DFT results

We ran DFT-r2SCAN on ThNi2Zn in R-3m and found that its DOS at the Fermi level (SOC included) is 0.49 per eV per atom.
When Au2AgAl in Imm2 is calculated with DFT-r2SCAN, the DOS at the Fermi level (SOC included) is 0.22 per eV per atom.
We ran DFT-r2SCAN on Mg4PdPt15 in P4/mmm and found that its DOS at the Fermi level (SOC included) is 0.86 per eV per atom.
We ran r2SCAN+rVV10 on Ba12PdPt5 in C2/m and found that its DOS at the Fermi level (SOC included) is 0.48 per eV per atom.
We ran DFT-r2SCAN on K2Pd3PaS6 in Fmmm and found that its DOS at the Fermi level (SOC included) is 0.49 per eV per atom.
When FeNiPt3 in C2/c is calculated with DFT-r2SCAN, the DOS at the Fermi level (SOC included) is 0.85 per eV per atom and the binding energy per atom relative to free atoms (SOC included) is 5.14 eV atom⁻¹.
We ran DFT-r2SCAN on W2RhPt2 in C2/m and found that its DOS at the Fermi level (SOC included) is 0.71 per eV per atom and its binding energy per atom relative to free atoms (SOC included) is 6.32 eV atom⁻¹.
When Y3Ta2N6 in I4/mmm is calculated with DFT-r2SCAN, the DOS at the Fermi level (SOC included) is 0.11 per eV per atom and the binding energy per atom relative to free atoms (SOC included) is 6.69 eV atom⁻¹.
We ran DFT-r2SCAN on MoIr in P4/mmm and found that its DOS at the Fermi level (SOC included) is 0.46 per eV per atom.
We ran DFT-r2SCAN on Y6BiP3Se2 in C2/m and found that its DOS at the Fermi level (SOC included) is 0.32 per eV per atom.
When Ca2FePtO6 in P21/c is calculated with r2SCAN+U, the DOS at the Fermi level (SOC included) is 0.50 per eV per atom.
We ran DFT-r2SCAN on CaRh6Bi4 in P-6m2 and found that its DOS at the Fermi level (SOC included) is 0.51 per eV per atom.
We ran DFT-r2SCAN on MgAu2Ga2 in P63/mmc and found that its DOS at the Fermi level (SOC included) is 0.38 per eV per atom.
When BaAg2BiS4 in I-42m is calculated with r2SCAN+rVV10, the DOS at the Fermi level (SOC included) is 0.24 per eV per atom.
We ran DFT-r2SCAN on TaNbGe2As2 in P4mm and found that its DOS at the Fermi level (SOC included) is 0.30 per eV per atom.
We ran DFT-r2SCAN on Fe3AuO in Cmcm and found that its DOS at the Fermi level (SOC included) is 0.35 per eV per atom.
We ran DFT-r2SCAN on La3Au2In9 in Immm and found that its DOS at the Fermi level (SOC included) is 0.34 per eV per atom.
When CaRu2Sb3 in Cmcm is calculated with DFT-r2SCAN, the DOS at the Fermi level (SOC included) is 0.46 per eV per atom.
We ran DFT-r2SCAN on La4Ni2Au in Cc and found that its DOS at the Fermi level (SOC included) is 0.86 per eV per atom.
We ran DFT-r2SCAN on PdAuZn6 in P4/mmm and found that its DOS at the Fermi level (SOC included) is 0.22 per eV per atom.
We ran DFT-r2SCAN on MgIrPdZn in F-43m and found that its DOS at the Fermi level (SOC included) is 0.33 per eV per atom.
When AuInGa in F-43m is calculated with DFT-r2SCAN, the DOS at the Fermi level (SOC included) is 0.30 per eV per atom.
When LaAu4In3 in R-3m is calculated with DFT-r2SCAN, the DOS at the Fermi level (SOC included) is 0.41 per eV per atom.
When Ta2Fe6B in I4/mmm is calculated with DFT-r2SCAN, the DOS at the Fermi level (SOC included) is 0.73 per eV per atom and the binding energy per atom relative to free atoms (SOC included) is 5.35 eV atom⁻¹.
We ran DFT-r2SCAN on Sr2Ti2Sb2OF2 in I4/mmm and found that its DOS at the Fermi level (SOC included) is 0.02 per eV per atom.
When Mn3Rh4Sn in I4/mmm is calculated with DFT-r2SCAN, the DOS at the Fermi level (SOC included) is 0.49 per eV per atom.
When Pd2AgAu9 in P4/mmm is calculated with DFT-r2SCAN, the DOS at the Fermi level (SOC included) is 0.36 per eV per atom.
We ran DFT-r2SCAN on Nd2Re3B6 in C2/c and found that its DOS at the Fermi level (SOC included) is 0.38 per eV per atom.
We ran DFT-r2SCAN on CaFeTa2N4 in Cmcm and found that its DOS at the Fermi level (SOC included) is 0.09 per eV per atom and its binding energy per atom relative to free atoms (SOC included) is 6.20 eV atom⁻¹.
When AgTaS3 in Cmcm is calculated with DFT-r2SCAN, the DOS at the Fermi level (SOC included) is 0.011 per eV per atom.
When CuAu6Al2 in Fmmm is calculated with DFT-r2SCAN, the DOS at the Fermi level (SOC included) is 0.28 per eV per atom.
We ran DFT-r2SCAN on VGaSn in Pnma and found that its DOS at the Fermi level (SOC included) is 0.38 per eV per atom.